1. triclinic Ta3Nb5AlGaGe2 [#1]: DFT (PBEsol) K_0 194 GPa
2. monoclinic hafnium zirconium nitride (HfZr5N4) [#12]: DFT (r2SCAN) K_0 192 GPa